Computed values

Calculations on ZrSnO4 (space group Cmmm) with r2SCAN yield a modulus of rigidity of 98 GPa and a tensile modulus of 254 GPa.